Q: What does revPBE give for LaOs4Sb12 in Im-3?
A: The unit cell volume (34 atoms) is 848.6 Å³ and the volume per atom is 24.96 Å³.

Task: estimate the DFT (r2SCAN) result for VAu4 in C2/m.
Answer: unit cell volume 170.1 Å³, number of formula units Z 2 and volume per atom 17.01 Å³